Simulation summary

- Pnma GeS(100) on Fm-3m PbS(111): r2SCAN+rVV10 ideal work of separation 0.321 J/m2, minimum interfacial distance 3.38 Å, dipole potential step across the interface -0.0226 eV
- Pb2Cd2SnSe5 (space group R3m, #160), R3m ordered phase, 25% dissimilar pairs: r2SCAN meta-GGA cell volume per atom 26 Å³ per atom
- amorphous silicon boron oxide (B/(Si+B) = 0.26): r2SCAN+rVV10 (remark: a learned potential made the glass; the cells have voids) specific heat capacity in the harmonic approximation at 100 K 0.273 kJ/(kg K), specific heat capacity in the harmonic approximation at 150 K 0.423 kJ/(kg K), specific heat capacity in the harmonic approximation at 200 K 0.552 kJ/(kg K), specific heat capacity in the harmonic approximation at 250 K 0.664 kJ/(kg K), specific heat capacity in the harmonic approximation at 300 K 0.760 kJ/(kg K), specific heat capacity in the harmonic approximation at 400 K 0.910 kJ/(kg K)
- ZnInAsTe (space group R3m, #160), As-on-Te antisite: r2SCAN+rVV10 with HSE06 band edges transition level ε(0/-1) measured from the VBM 0.04 eV, transition level ε(0/-1) measured down from the CBM 0.98 eV